Compound, Space group, Case, Functional, "d ln ρe-ph/dT at room temperature (r2SCAN, SOC-corrected where applicable) [% per K]"
hafnium zirconium nitride (HfZr₂N₃), P3̄m1, spin-orbit: if heavy, "Ziman's formula (on r²SCAN's electron-phonon coupling, with PBEsol's spin-orbit correction)", 0.415